Calculated properties

At the PBEsol level, Ti2Cu3 (P4/nmm, tetragonal) shows a unit cell volume (10 atoms) of 133.0 Å³. According to r2SCAN+rVV10, In3B4N4P3 (R3m) has a unit cell volume (hexagonal axes, Z = 3) of 534.5 Å³ and a volume per atom of 12.73 Å³. According to r2SCAN, Y3Bi13O24 (R3, rhombohedral) has a unit cell volume (hexagonal axes, Z = 3) of 2075 Å³ and a volume per atom of 17.29 Å³. According to LDA, BN (P-6m2, hexagonal) has a unit cell volume of 34.00 Å³ and a number of formula units Z of 2. At the optB86b-vdW level, TiGeTe (P4/nmm, tetragonal) shows a unit cell volume of 116.0 Å³, a number of atoms in the cell of 6 and a volume per atom of 19.33 Å³. At the r2SCAN+rVV10 level, Rb4TlSbCl12 (P4/mmm, tetragonal) shows a unit cell volume (18 atoms) of 512.1 Å³. According to r2SCAN, Ba3YbB8S16 (P422) has a unit cell volume (28 atoms) of 575.7 Å³. According to HSEsol, B3AlNSb3 (R3m) has a unit cell volume (hexagonal axes, Z = 3) of 397.4 Å³ and a volume per atom of 16.56 Å³. At the PBEsol level, ScSeS (C2/m) shows a unit cell volume of 257.1 Å³ and a number of atoms in the cell of 12. According to PBEsol, matlockite-type BaFCl (P4/nmm, tetragonal) has a unit cell volume (Z = 2) of 136.5 Å³. At the PBE+D3(BJ) level, HfTiCl8 (P2, monoclinic) shows a unit cell volume of 264.0 Å³ and a number of formula units Z of 1. At the PBEsol level, Ti6TaMoGe4 (C2/m, monoclinic) shows a unit cell volume of 368.8 Å³ and a number of formula units Z of 2. According to r2SCAN, Ba3Cu2 (P-6m2, hexagonal) has a unit cell volume (5 atoms) of 208.9 Å³. According to PET-OMat-S (machine-learned potential), InMnO3 (P63/mmc, hexagonal) (remark: not the ground state) has a unit cell volume (Z = 2) of 121.8 Å³. According to PBE+D3(BJ), MgSnSb2 (R3m) has a unit cell volume (hexagonal axes, Z = 3) of 409.4 Å³. At the r2SCAN level, SmAg3Se3 (R-3, rhombohedral) shows a unit cell volume (hexagonal axes) of 1017 Å³, a number of atoms in the cell of 42 and a volume per atom of 24.22 Å³. At the PBE level, KMn2F6 (Fm-3m, cubic) shows a unit cell volume (Z = 4) of 533.9 Å³. At the PBEsol level, BaSr2BPO3 (P63mc, hexagonal) shows a unit cell volume of 311.8 Å³, a number of atoms in the cell of 16 and a volume per atom of 19.49 Å³. At the r2SCAN level, BaMnAsF (P4/nmm) shows a unit cell volume (Z = 2) of 174.9 Å³ and a volume per atom of 21.86 Å³. At the r2SCAN level, NaAgTe2O7 (Imma, orthorhombic) shows a unit cell volume (44 atoms) of 552.3 Å³ and a volume per atom of 12.55 Å³. According to optPBE-vdW, CaV2O6 (C2/m, monoclinic) has a unit cell volume (Z = 2) of 259.0 Å³. According to rVV10, TeAsI (P3m1, trigonal) has a unit cell volume of 98.61 Å³ and a number of formula units Z of 1. According to PBEsol, Zr4Si5Se3 (P4mm, tetragonal) has a unit cell volume (12 atoms) of 213.0 Å³ and a volume per atom of 17.75 Å³. At the PBEsol level, SrMgZnF6 (P312, trigonal) shows a unit cell volume of 125.0 Å³ and a number of formula units Z of 1. At the MACE-MPA-0 (machine-learned potential) level, Fe4Cu3Pt2 (Imm2, orthorhombic) shows a unit cell volume of 233.8 Å³ and a number of atoms in the cell of 18. According to r2SCAN, YMgCdIn (Pmmm) has a unit cell volume (Z = 1) of 95.96 Å³. According to r2SCAN+rVV10, Y2AgSb4 (P-4m2) has a unit cell volume (7 atoms) of 184.2 Å³. According to PBE+D3(BJ), CdSe (P3221) has a unit cell volume (Z = 3) of 145.9 Å³. At the PET-OMat-S (machine-learned potential) level, AgSn3 (I4/mmm, tetragonal) shows a unit cell volume (8 atoms) of 202.6 Å³. According to PBEsol, La2LuAlS6 (R3, rhombohedral) has a unit cell volume (hexagonal axes, Z = 3) of 671.7 Å³. According to MACE-MPA-0 (machine-learned potential), Pt5Cu (P-62m, hexagonal) has a unit cell volume (Z = 1) of 91.12 Å³ and a volume per atom of 15.19 Å³. According to r2SCAN, Ta2Cr3Ge (Cmcm, orthorhombic) has a unit cell volume of 334.3 Å³, a number of formula units Z of 4 and a volume per atom of 13.93 Å³.